According to r²SCAN, sodium octafluoroprotactinate (Na3PaF8) (I4/mmm) has a formation energy per atom of -3.61 eV per atom.

At the r²SCAN level, Mo2CrGa (Ama2) shows a mean atoms-in-molecules (AIM) basin volume for Mo of 15.8 Å^3, a mean atoms-in-molecules (AIM) basin volume for Cr of 11.7 Å^3 and a mean atoms-in-molecules (AIM) basin volume for Ga of 14.0 Å^3.

According to HSE, K2NiPuO6 (I4/mmm) has a computed band gap E_g of 1.08 eV.

At the r²SCAN level, Mn2Pd6Sb (C2/m) shows an elastic modulus c46 of -6.2 GPa.

At the r2SCAN+rVV10 level, HfNTe (Pmmn) shows a 5d-projected electron count per Hf site in the occupied bands of 2.2, a barycentre of the filled part of the Hf 5d band referenced to the Fermi energy of -3.69 eV, a 2p-projected electron count per N site in the occupied bands of 4.1, a barycentre of the filled part of the N 2p band referenced to the Fermi energy of -3.47 eV, a 5s-projected electron count per Te site in the occupied bands of 1.9 and a barycentre of the filled part of the Te 5s band referenced to the Fermi energy of -10.42 eV.

According to r2SCAN+rVV10, RbHBrF (Cm) has an electron effective mass m* of 0.41 m₀.

At the HSE level, Dion–Jacobson layered perovskite CsBiNb2O7 shows a computed largest energy gap near the Fermi level of 4.018 eV and a computed ε(lowest unoccupied) − ε(highest occupied) of 4.018 eV.

At the r2SCAN+rVV10 level, C20H22F4O6S2 (C2) shows a bulk modulus B_0 of 14 GPa.